Simulation summary

We ran DFT-r2SCAN on Hg6SnAs2S2F6 (space group P3m1) and found that its unit cell volume (Z = 1) is 430.1 Å³.
When tetragonal Ba2SeH2 (space group I4/mmm) is calculated with DFT-r2SCAN, the unit cell volume is 242.9 Å³ and the number of formula units Z is 2.
We ran DFT-r2SCAN on tetragonal TiTaRu2Al4 (space group P4mm) and found that its unit cell volume is 124.8 Å³, its number of atoms in the cell is 8 and its volume per atom is 15.61 Å³.
When tetragonal BeSnSb2 (space group I-42d) is calculated with DFT (LDA), the unit cell volume (16 atoms) is 426.3 Å³ and the volume per atom is 26.64 Å³.
When rhombohedral C2GeSi (space group R3m) is calculated with DFT-PBE, the unit cell volume (hexagonal axes, 12 atoms) is 136.4 Å³ and the volume per atom is 11.37 Å³.
When orthorhombic Ca3Mg4In4 (space group Immm) is calculated with DFT-r2SCAN, the unit cell volume (Z = 2) is 594.9 Å³.
When orthorhombic HfTi5In6 (space group Immm) is calculated with DFT-r2SCAN, the unit cell volume (24 atoms) is 471.1 Å³.
When orthorhombic W2GeSiO8 (space group Pmmm) is calculated with DFT-PBEsol, the unit cell volume is 121.2 Å³, the number of formula units Z is 1 and the volume per atom is 10.10 Å³.
When cubic FrNbN2 (space group Fd-3m) is calculated with DFT-HSE06, the unit cell volume is 702.6 Å³, the number of atoms in the cell is 32 and the volume per atom is 21.96 Å³.
When CsInSe2 (space group C2/c) is calculated with SOGGA, the unit cell volume is 575.0 Å³ and the number of formula units Z is 4.
We ran SevenNet-l3i5 (machine-learned potential) on tetragonal MnRhPd6 (space group P4/mmm) and found that its unit cell volume (8 atoms) is 120.4 Å³.
We ran MACE-MPA-0 (machine-learned potential) on rhombohedral ScInO3 (space group R3c) and found that its unit cell volume (hexagonal axes, 30 atoms) is 378.7 Å³.